When a (001) slab of orthorhombic BaAg$_2$Te$_2$ (space group Pnma) (BaTe-terminated, with Ag beneath, from the bulk band edges) is calculated with r2SCAN+rVV10, the surface EA is 2.50 eV.

When beta-MgPd$_3$ (space group Pm-3m) is calculated with r2SCAN, the Mg root mean square displacement (1D RMSD) at 0 K is 0.057 Å and the Pd root mean square displacement (1D RMSD) at 0 K is 0.038 Å.

We ran r2SCAN+rVV10 on orthorhombic TaRhSe$_4$ (space group Pmn2$_1$) and found that its cell volume per atom is 21.9 Å³ per atom.

We ran r2SCAN+rVV10 on triclinic CaHg$_2$Cl$_6$ (space group P-1) and found that its E$_f$ is -1.47 eV atom⁻¹.

We ran r2SCAN+rVV10 on a (001) slab of orthorhombic FeAl$_5$ (space group Pmma) (20.8 Å thick) and found that its surface formation energy is 1.51 J/m2.

We ran r2SCAN on trigonal BaHf(AsO$_4$)$_2$ (space group P-3) and found that its principal EFG component V$_{zz}$ at the Ba site is 2.04 ×10²¹ V/m², its η$_Q$(Ba) is 0.00, its absolute value of eQV_zz/h at the barium nucleus is 11.7 MHz, its highest-frequency Ba NQR line is 5.83 MHz, its principal EFG component V$_{zz}$ at the Hf site is -12.3 ×10²¹ V/m² and its η$_Q$(Hf) is 0.00.

When Ba2V2O5 (space group P4/mmm) is calculated with r2SCAN+U, the wavelength of the dip in R(λ) is 690 nm and the reflectivity at the dip is 12 %.

We ran r2SCAN + SOC on rhombohedral Zr$_2$Co$_3$Pt (space group R-3m) and found that its magnetic anisotropy constant K is 2.32 MJ/m³, its magnetocrystalline anisotropy energy is 0.44 meV per magnetic atom, its μ₀H_K is 13 T, its hardness parameter κ is 3.77, its upper bound on (BH)_max is 41 kJ/m³ and its total spin magnetisation (μ₀M_spin) is 0.45 T.

We ran r2SCAN on trigonal MoTi$_2$SiC$_4$ (space group P3m1) and found that its lowest zone-centre optic mode frequency (negative when imaginary) is 99.04 cm⁻¹.

When tetragonal CaAg$_2$SnS$_4$ (space group I-42m) is calculated with r2SCAN+rVV10, the E_above_hull is 80 meV atom⁻¹, the cohesive energy is 3.83 eV atom⁻¹, the ρ is 4.15 g/cm^3 and the SOC-corrected formation energy is -0.789 eV atom⁻¹.

We ran r2SCAN on a random substitutional alloy of Mg$_x$Zn$_{1-x}$SiP$_2$ (x = 0.5) (space group I-42d) and found that its cell volume per atom is 19.9 Å³ per atom.

We ran r2SCAN+rVV10 on orthorhombic InSe (space group Pmmn) and found that its In-projected mean phonon frequency is 96 cm⁻¹ and its Se-projected mean phonon frequency is 133 cm⁻¹.

When orthorhombic Cm$_4$Rh$_3$Cu (space group Pmm2) is calculated with r2SCAN, the n(Cu 3d) per atom summed over filled states is 9.7 and the occupied Cu 3d band center relative to the Fermi level is -3.46 eV.

When XeCl2 (space group I4/mmm) is calculated with SevenNet-0+D3(BJ) (machine-learned potential) (remark: doubtful: it relaxed to a cell whose proportions differ from the given one's by over 8%), the elastic stiffness constant C$_{11}$ is 19.15 GPa, the elastic stiffness constant C$_{12}$ is 20.22 GPa, the elastic stiffness constant C$_{13}$ is 10.35 GPa, the elastic stiffness constant C$_{33}$ is 25.07 GPa and the elastic stiffness constant C$_{44}$ is 5.82 GPa.

We ran HSE06 on rhombohedral Ca$_2$PbUO$_6$ (space group R3) and found that its calculated minimum direct band gap is 3.13 eV, its calculated E$_g$^SOC is 2.90 eV and its calculated lowest direct bandgap including spin-orbit interaction is 2.91 eV.

When hexagonal TiMoCo$_6$ (space group P-6m2) ((0001)-plane biaxial strain: -3%) is calculated with PBEsol, the cell volume per atom is 10.6 Å³ per atom.

When rhombohedral Ba$_2$AmTeO$_6$ (space group R-3) is calculated with HSE06, the calculated energy band gap is 1.31 eV.

We ran r2SCAN+rVV10 on rhombohedral TlPuS$_2$ (space group R-3m) and found that its n(S 3p) per atom summed over filled states is 4.5 and its DOS-weighted average of E − E$_{VBM}$ over occupied S 3p states is -3.25 eV.

When hexagonal KAs$_4$O$_6$(N$_3$) (space group P6/mmm) is calculated with r2SCAN, the Bader partial charge averaged over K sites is 0.91 e, the Bader partial charge averaged over As sites is 1.77 e, the Bader partial charge averaged over O sites is -1.20 e and the Bader partial charge averaged over N sites is -0.27 e.

We ran r2SCAN on the 155Gd Mössbauer parameters of orthorhombic Gd$_3$Cu$_4$Ge$_4$ (space group Immm) and found that its average isomer shift relative to the SmPd$_3$ source is 0.51 mm/s.

We ran r2SCAN on Sr2Cu2HfSe5 (space group C2/m) and found that its cell volume per atom is 23.4 Å³ per atom.

We ran r2SCAN with HSE06 band edges on Ni on Mg's site in clinoenstatite (MgSiO3) (space group P21/c) (site 4e at 0.25 0.65 0.47, in the growth that favours it most) (remark: further charges may be stable) and found that its defect formation energy at mid-gap is 0.21 eV.

We ran r2SCAN on Hf3Zr3IrSb2 (space group P-62m) and found that its ε′(633 nm) is 1.7 and its imaginary part of the dielectric constant at a wavelength of 633 nm is 22.

We ran PBEsol on Ni8N (space group Fm-3m) and found that its lowest zone-centre optic mode frequency (negative when imaginary) is 114.4 cm⁻¹.